Li2Fe3MoO8 (space group C2) | r²SCAN+U | volume of the unit cell: 609.8 Å³ | number of atoms in the cell: 56 | volume per atom: 10.89 Å³
orthorhombic AlSb (space group Cmcm) | DFT (PBE) | volume of the unit cell: 192.4 Å³ | number of atoms in the cell: 8
rhombohedral Tl$_4$CaF$_6$ (space group R-3) | DFT (r2SCAN) | volume of the unit cell (hexagonal axes, 33 atoms): 717.1 Å³ | volume per atom: 21.73 Å³
rhombohedral CdZn$_3$O$_4$ (space group R-3m) | DFT (PBEsol) | volume of the unit cell (hexagonal axes): 252.7 Å³ | number of formula units Z: 3 | volume per atom: 10.53 Å³